Simulation summary

| crystal | symmetry | method | V/N [Å3/atom] |
|---|---|---|---|
| Mo4SiCN2 | Pmm2 | DFT-r2SCAN | 11.4 |
| TaNi$_2$Al$_2$Ge | I4/mmm | DFT-r2SCAN | 13.3 |
| Zr$_{10}$MoBi$_5$ | I422 | DFT-r2SCAN | 23.1 |
| Y$_2$H$_2$FBr$_3$ | P3m1 | rev-vdW-DF2 | 19.2 |